First-principles data

Within r2SCAN+rVV10, MoTeSe (space group P-6m2, No. 187) is found to have a conventional cell volume of 138.1 Å³ and a number of formula units Z of 2.
Ti5V4C6 (space group C2/m) was studied in DFT-r2SCAN, where its unit cell volume (Z = 2) equals 330.0 Å³.
Within DFT (LDA), NbLaSr2O6 (space group P4/mmm, No. 123) is found to have a cell volume (10 atoms) of 154.2 Å³.
Tl4C3 (space group R-3m, No. 166) was studied in DFT-PBEsol, where its unit cell volume (hexagonal axes) equals 396.7 Å³ and its number of atoms in the cell equals 21.
Within MACE-MPA-0 (machine-learned potential), CdHgSeTe (space group P3m1) is found to have a conventional cell volume of 134.5 Å³, a number of atoms in the cell of 4 and a volume per atom of 33.62 Å³.
SnAu4Sc (space group F-43m, No. 216) was studied in DFT-r2SCAN, where its cell volume (Z = 4) equals 477.7 Å³.
KCsSe (space group R-3m, No. 166) was studied in MACE-MPA-0 (machine-learned potential), where its unit cell volume (hexagonal axes, Z = 6) equals 820.3 Å³ and its volume per atom equals 45.57 Å³.
Within r2SCAN+rVV10, Au3TlSe2 (space group P-3m1, No. 164) is found to have a cell volume V (Z = 1) of 156.7 Å³.
Within DFT-r2SCAN, Al2Cu2Ag (space group P4/mbm, No. 127) is found to have a volume of the conventional unit cell of 141.5 Å³ and a number of formula units Z of 2.
NaK7O4 (space group Imm2, No. 44) was studied in optB88-vdW, where its cell volume V equals 583.7 Å³ and its number of formula units Z equals 2.
Within PBE+D3(BJ), CdSnO2 (space group P4mm, No. 99) is found to have a conventional cell volume of 68.11 Å³ and a number of formula units Z of 1.
Within PET-OMAD-S (machine-learned potential), SnZnAu2Se4 (space group I-42m, No. 121) is found to have a unit cell volume (Z = 2) of 408.7 Å³ and a volume per atom of 25.54 Å³.
Within SevenNet-0 (machine-learned potential), Sn2ZnMgO6 (space group R3, No. 146) is found to have a unit cell volume (hexagonal axes) of 354.8 Å³ and a number of formula units Z of 3.
PtHfSe4 (space group P2/m, No. 10) was studied in PBE+D3(BJ), where its unit-cell volume (6 atoms) equals 134.5 Å³.
Within DFT (LDA), Na2BiH (space group I4mm) is found to have a volume of the unit cell of 202.1 Å³, a number of formula units Z of 2 and a volume per atom of 25.26 Å³.
Within PET-MAD-S 1.6 (machine-learned potential), PbCdAgCuSe2Te2 (space group P1, No. 1) is found to have a cell volume of 239.3 Å³ and a number of atoms in the cell of 8.
Pb4BeSSe4 (space group R3m, No. 160) was studied in DFT-HSE06, where its volume of the unit cell (hexagonal axes) equals 977.8 Å³, its number of atoms in the cell equals 30 and its volume per atom equals 32.59 Å³.
Within HSE06+D3, W7YS16 (space group R3m, No. 160) is found to have a unit cell volume (hexagonal axes, Z = 3) of 1257 Å³.
BaSrRu2O6 (space group Amm2) was studied in DFT-PBE, where its cell volume V equals 261.2 Å³ and its number of formula units Z equals 2.
AgLuSe2 (space group P-42_1m, No. 113) was studied in PET-OMat-S+D3(BJ) (machine-learned potential), where its conventional cell volume equals 179.9 Å³ and its number of formula units Z equals 2.
Sc2ZrZn (space group P4/mmm) was studied in rev-vdW-DF2, where its unit cell volume equals 83.42 Å³ and its number of atoms in the cell equals 4.
Within DFT-r2SCAN, Al3MgLa (space group I-4m2, No. 119) is found to have a unit-cell volume (10 atoms) of 224.4 Å³.
Within DFT-r2SCAN, Ti4FeAl2O (space group P-3m1) is found to have a volume of the unit cell of 112.7 Å³ and a number of formula units Z of 1.
ZrMoNbN3 (space group P3m1) was studied in DFT-HSE06, where its volume of the conventional unit cell (6 atoms) equals 64.15 Å³ and its volume per atom equals 10.69 Å³.